Computed values

## TaWReS6 [Cm], sheet, 1 layer
vdW-DF2 results
cleavage energy: 0.31 J/m²

## YSc8 [I4/mmm, #139]
r²SCAN results
formation energy: 0.09 eV per atom

## monoclinic Ga2S3 [Cc]
PBE+D3 results
calculated band gap: 1.78 eV
expt.: optical gap 3.44 eV (α, monoclinic)

## δ-NbN(100)/HoNiSb(100) interface
r2SCAN+rVV10 with HSE06 band edges results
remark: this method failed a lab check: a barrier's change between two metals on one substrate; 4f levels left out
electron barrier: 0.07 eV
hole barrier: 0.35 eV

## Mg2Cd3ZnO6 [P2/m, #10]
SevenNet-l3i5 (machine-learned potential) results
volume: 12.4 Å³ per atom

## Cs2Mo3Re3Sb3Se3 [P-6, #174]
r2SCAN+rVV10 results
net magnetic moment: 0.00 μB per atom

## Tl5SbS4Cl2 [Amm2, #38]
r2SCAN+rVV10 results
mean electron effective mass: 0.35 electron masses

## germanous oxide (GeO) [Pmn21, #31]
HSE06+SOC results
undoped Seebeck coefficient with scattering by density of states (900 K): 202 μV/K

## YRuB2 [Pnma, #62]
r²SCAN results
formation energy: -0.65 eV per atom

## calcium nitride chloride (Ca2NCl) [R-3m, #166]
r²SCAN results
distance to the next valence band: 0.00 eV

## hafnium(IV) oxide (HfO2) [Pmn21, #31], sheared by +2.25% between the [100] and [010] axes
GGA-PBEsol results
energy relative to the unstrained cell: 1.602 meV/atom
shear stress: 2.061 GPa

## (010)-oriented YMg10Ag2 surface [Fmmm, #69], outermost layer half a plane of Ag, subsurface 2 Mg
r²SCAN results
tensile surface stress averaged over directions: -0.2 N/m

## CsCuHfTe2Se [P21/m, #11]
r2SCAN+rVV10 results
energy above hull: 0.0 meV/atom
cohesive energy: 4.30 eV/atom
density: 6.51 g/cm³
formation energy with spin-orbit coupling: -1.072 eV/atom

## Pd8SiP2 [C2/m, #12]
r²SCAN results
width of hyperbolic range: 0.00 eV
mean interband ε2 from 800 to 2500 nm: 28

## Nd2O3(0001)/GaAs(111)B stack
r2SCAN+rVV10 results
work of separation: 1.10 J/m²
shortest distance across: 1.81 Å
interface dipole: -0.95 eV

## Nb5Mn [P4/mmm], -1% uniaxial strain along [100]
GGA-PBEsol results
density of states within about 0.2 eV of the Fermi level: 0.918 states/eV per atom
energy relative to the unstrained cell: 0.982 meV/atom
uniaxial stress, positive in tension: -1.894 GPa